Computed values

r2SCAN gives lead metavanadate (C2/m, No. 12) (remark: without LO-TO splitting) a top zone-centre optical mode of 977 cm-1.

Slack's formula on r2SCAN's elastic constants predicts that Be2Si2As3P (C2, No. 5) has a lattice thermal conductivity estimated with the Slack equation at 300 K of 27.82 W/(m·K).

PBEsol gives ScNbGe (I4/mmm, No. 139) a density of 6.36 g/cm³, an energy relative to competing phases of 6 meV/atom and a N(E_F) of 1.23 per eV per atom.

r2SCAN+rVV10 gives Co2Mn3SiO10(OH)2(20-1) (P2/m, No. 10) (remark: may be polar) a surface energy σ of 1.55 J m⁻².

LDA predicts that zirconium silicate (I-4m2, No. 119) (remark: doubtful: it includes the strain energy of another functional's geometry) has an E_f of -3.26 eV/atom. Experiment gives ZrSiO4 (zircon, I41/amd) a formation enthalpy of -2023.8 kJ/mol (298 K).

r2SCAN+rVV10 predicts that Cs2Au2SnS4 (Fddd) has a density of states effective mass for electrons of 0.42 m_0, a conduction-band effective DOS at 300 K of 6.9e+18 cm^-3, a splitting between the lowest and second-lowest conduction bands of 0.62 eV, a m_h* of 2.4 m_0, a hole density-of-states effective mass of 6.3 m_0 and an effective density of states at the valence band edge at 300 K of 4e+20 cm^-3.

r2SCAN predicts that Y3Ir3Si2 (Pnma, No. 62) has an E_f of -1.11 eV/atom.

LDA predicts that a Sn(In) center (site 1 of 2) in HfTiNi2Cu2In2 (P-4m2, No. 115) (1 in 8) has an electronic density of states near the Fermi level (within about 0.4 eV) of 0.440 states/eV per atom.

r2SCAN gives Zr4Ru3Zn (Pmmm) an EFG tensor eigenvalue V_zz for Zn of -1.99 ×10²¹ V/m², an asymmetry parameter of the electric field gradient at Zn of 0.15, a Zn quadrupolar coupling constant C_Q (absolute value) of 5.87 MHz and a maximum zinc nuclear quadrupole resonance (NQR) frequency of 1.75 MHz.

r2SCAN gives AgSc(SO4)2 (C2/m, No. 12) a bulk elastic modulus of 38 GPa.

r2SCAN gives Mg2Au4Zn (C2/m, No. 12) an abs. cross section per particle volume (small sphere in water, 400–700 nm) of 17 μm²/μm³ and an abs. cross section per particle volume (small sphere in water, 700–1350 nm) of 2.5 μm²/μm³.

r2SCAN+rVV10 with HSE06 band edges predicts that the tetragonal ZnSnP2(110)/cubic AlAs(110) interface (remark: not checked against measurements) has a valence band lineup (film measured from the substrate) of 0.21 eV and a conduction band lineup (film measured from the substrate) of -0.05 eV.

r2SCAN+U predicts that Sr2La2CoW2O12 (R-3m, No. 166) has a ∂E_g/∂p of -16.7 meV/GPa, a calculated volume deformation potential of the band gap a_V of 2.17 eV, a calculated volume deformation potential of the minimum direct band gap of 1.20 eV, a fractional change in magnetic moment per fractional change in volume of -0.03 and a bulk modulus B of 130 GPa.

r2SCAN+rVV10 predicts that cadmium sulfide (P6_3mc, No. 186) has a nearest-neighbour Cd–S distance of 2.53 Å.

HSE06 gives CaCu(AsO4)(OH) (P212121) a calculated VBM–CBM gap of 4.00 eV.

r2SCAN gives MgCdO2 (Cm) an E_hull of 121 meV/atom, a cohesive energy (E_coh) of 4.11 eV/atom and a density of 5.06 g/cm³.